At the MACE-MPA-0 (machine-learned potential) level, AgInI4 in I-4 shows a formation energy of -0.6 eV per atom. At the r2SCAN+U level, pyrochlore V2Er2O7 shows a mean spins with what they induce (V) of 1 μB. At the r²SCAN level, chopinite Mg3P2O8 (for T = 300 K) shows a lattice thermal conductivity of 7.8 W/(m K), an isotopically pure lattice thermal conductivity of 7.8 W/(m K), a lattice thermal conductivity in 100 nm grains of 5.4 W/(m K), a lattice thermal diffusivity of 3.2 mm²/s, an isochoric heat capacity of 2.45 MJ/(m³ K) and a heat capacity weighted anharmonic linewidth percent of frequency of 1.5. At the HSE06 level, the (001) surface of BaCaO2 in Pnma (ending in O over Ca, from the bulk band edges) shows a surface ionization energy of 5.8 eV. At the r²SCAN level, Ca2Mg3Ni2 in C2/m shows a resistivity times mean free path along worst axis of 16.9 ×10⁻¹⁶ Ω m². At the r²SCAN level, AgInZrS4 (silver indium zirconium sulfide) in Imma, No. 74 (for T = 300 K) shows a median free path (heat carriers) of 17 nm, a median speed (heat carriers) of 2.0 km/s and a median lifetime (heat carriers) of 8.5 ps. According to r²SCAN, intermetallic CrNi12Zn3 (113) in P4/mmm, No. 123 has a surface energy of 2.1 J/m². According to r2SCAN+rVV10 shifted to the HSE06 gap, CsLiPuSe3 in Cmcm has a refractive index at 589 nm (along a) of 2.68, a refractive index at 589 nm (along b) of 2.37 and a refractive index at 589 nm (along c) of 2.41. According to r²SCAN, Hf8RhCu3 in P4/mmm has a states at the Fermi level per eV per atom of its element (Hf 5d) of 0.41, a states at the Fermi level per eV per atom of its element (Rh 4d) of 0.56 and a states at the Fermi level per eV per atom of its element (Cu 3d) of 0.064. At the HISS level, a Si atom occupying a Sb lattice site (SiSb) (next to 2 Au and 3 Se) in AuSb3Se3 in P21/m, No. 11 (1 out of 12) shows a density of states within about 0.4 eV of the Fermi level of 0.252 states/eV per atom. According to r²SCAN, Ba2AuZnSn2 in P-6m2 has an elastic constant (C11) of 87.4 GPa, an elastic constant (C12) of 41.4 GPa, an elastic constant (C13) of 21.4 GPa, an elastic constant (C33) of 57.7 GPa and an elastic constant (C44) of 23.1 GPa. At the r2SCAN+rVV10 level, GaBr3 in P21/c shows an energy above hull of 0.0 meV/atom, a cohesive energy of 2.78 eV/atom and a density of 4.07 g/cm³. As measured, GaBr3 (orthorhombic) has a density of 3.69 g/cm³ (298 K). As measured, GaBr3 (phase not stated) has a cohesive energy of 2.64 eV per atom (heats of formation). According to HISS, the (001) face of YMoO3 (yttrium molybdenum oxide) in Pnma, No. 62 (10.4 Å slab) (remark: not the ground state) has a computed band gap of 1.8 eV. According to r²SCAN, Rb4LaNp3O12 (rubidium lanthanum neptunium oxide) in Im-3m, No. 229 has a magnetic moment of 0.0 μB per atom. At the r²SCAN level, CaZrNi2As2 (calcium zirconium nickel arsenide) in P63/mmc, No. 194 shows a resistivity rise at 300 K of 0.35 % per K, a resistivity at 77 K of 6.6 μΩ cm, a resistivity of 8nm wire along best of three axes at 300 K of 41 μΩ cm, a current weighted mean free path at 300 K of 6.4 nm, a Drude lifetime at 300 K of 12 fs and an electronic thermal conductivity by Wiedemann Franz at 300 K of 20 W/(m K). According to r2SCAN+rVV10 with HSE06 band edges, C2/c LaNbO4(110) on Cmcm CaSO4(001) has a valence offset (film less substrate) of 1.21 eV and a conduction offset (film less substrate) of -1.75 eV.